DFT results

| compound | space group | theory | result |
|---|---|---|---|
| SrCa2MgSi2 | Pmn21 | DFT (PBE) | volume of the conventional unit cell 343.7 Å³; number of formula units Z 2 |
| tetragonal CdIn₂Sn intermetallic | P4/mmm, tetragonal | r2SCAN+rVV10 | volume of the unit cell 100.3 Å³; number of atoms in the cell 4 |
| cubic cesium lithium molybdenum fluoride Cs₂LiMoF₆ | Fm-3m, cubic | DFT-LDA | cell volume V (Z = 4) 591.7 Å³ |
| chalcopyrite-type LiPN₂ | - | DFT (r2SCAN) | unit cell volume 148.5 Å³; number of formula units Z 4 |
| Td-NbIrTe4 | Pmn21 | r2SCAN+rVV10 | unit-cell volume 638.4 Å³; number of formula units Z 4 |
| hexagonal Au₂AlSn intermetallic | P-6m2, hexagonal | DFT (PBEsol) | volume of the conventional unit cell 81.45 Å³; number of formula units Z 1 |
| Sc3Y2Al2N7 | R3m | PET-OMAD-S (machine-learned potential) | volume of the unit cell (hexagonal axes, Z = 3) 470.6 Å³ |
| FeSiO3 | Pbca | r2SCAN+U | unit-cell volume 883.2 Å³; number of formula units Z 16 |
| cubic vanadium cadmium germanide V₆CdGe | Pm-3, cubic | PET-OMAD-S (machine-learned potential) | volume of the unit cell (Z = 1) 110.1 Å³; volume per atom 13.76 Å³ |
| KVW2O8 | Imma | PBE+U | unit cell volume (48 atoms) 610.6 Å³ |
| rhombohedral Hf₂RuAl₃ intermetallic | R-3m, rhombohedral | PET-OMAD-S (machine-learned potential) | cell volume (hexagonal axes, Z = 3) 295.1 Å³ |
| tetragonal Zr₂Hf₄TaMoGe₄ | I4mm, tetragonal | hybrid DFT (HSE06) | unit cell volume (Z = 2) 448.0 Å³ |